We ran DFT-HSE06 on a phosphorus atom occupying an oxygen site (P_{O}) in amorphous O0.6Al0.4 (average over sites) (remark: this method failed its lab check; a learned potential made the glass) and found that its charge-state transition level (1+/0) referenced to the VBM is 2.89 eV, its charge-state transition level (1+/0) under the CBM is 2.57 eV, its charge-state transition level (0/1−) referenced to the VBM is 3.16 eV, its charge-state transition level (0/1−) under the CBM is 2.31 eV, its charge-state transition level (1+/1−) referenced to the VBM is 3.03 eV and its charge-state transition level (1+/1−) under the CBM is 2.44 eV.

We ran r²SCAN+rVV10 with HSE06 band edges on Ca vacancy in SrCa2BiN in P4/mmm and found that its charge-state transition level (0/1−) referenced to the VBM is 0.00 eV, its charge-state transition level (0/1−) under the CBM is 0.83 eV, its charge-state transition level (1−/2−) referenced to the VBM is 0.02 eV and its charge-state transition level (1−/2−) under the CBM is 0.81 eV.

When Sn on Sb's site in BaSb2B2O7 in R32 is calculated with r²SCAN with HSE06 band edges, the charge-state transition level (0/1−) referenced to the VBM is 1.46 eV and the charge-state transition level (0/1−) under the CBM is 2.13 eV.

We ran r²SCAN with HSE06 band edges on a missing niobium atom (v_{Nb}) in rhombohedral LiNbO3 in #161 (remark: further charges may be stable) and found that its charge-state transition level (2+/0) referenced to the VBM is 1.53 eV, its charge-state transition level (2+/0) under the CBM is 3.50 eV, its charge-state transition level (0/5−) referenced to the VBM is 2.44 eV and its charge-state transition level (0/5−) under the CBM is 2.59 eV.